First-principles data

* Sr3Al4O9 (P-1): r2SCAN phonon contribution to the entropy (T = 50 K) 21 J/(mol K), phonon contribution to the entropy (T = 100 K) 78 J/(mol K), phonon contribution to the entropy (T = 200 K) 197 J/(mol K), phonon contribution to the entropy (T = 298 K) 299 J/(mol K), phonon contribution to the entropy (T = 600 K) 528 J/(mol K), phonon contribution to the entropy (T = 1000 K) 720 J/(mol K)
* AgFeO4 (P-1): r2SCAN+U phonon contribution to the entropy (T = 50 K) 9.6 J/(mol K), phonon contribution to the entropy (T = 100 K) 34.2 J/(mol K), phonon contribution to the entropy (T = 200 K) 85.2 J/(mol K), phonon contribution to the entropy (T = 298 K) 127.8 J/(mol K), phonon contribution to the entropy (T = 600 K) 218.4 J/(mol K), phonon contribution to the entropy (T = 1000 K) 291.6 J/(mol K)
* AgZnF6 (P-31c): r2SCAN phonon contribution to the entropy (T = 50 K) 15.2 J/(mol K), phonon contribution to the entropy (T = 100 K) 56.0 J/(mol K), phonon contribution to the entropy (T = 200 K) 138.4 J/(mol K), phonon contribution to the entropy (T = 298 K) 202.4 J/(mol K), phonon contribution to the entropy (T = 600 K) 330.4 J/(mol K), phonon contribution to the entropy (T = 1000 K) 429.6 J/(mol K)
* Zn3In2Te6 (R3): r2SCAN+rVV10 phonon contribution to the entropy (T = 50 K) 89 J/(mol K), phonon contribution to the entropy (T = 100 K) 209 J/(mol K), phonon contribution to the entropy (T = 200 K) 374 J/(mol K), phonon contribution to the entropy (T = 298 K) 478 J/(mol K), phonon contribution to the entropy (T = 600 K) 668 J/(mol K), phonon contribution to the entropy (T = 1000 K) 806 J/(mol K)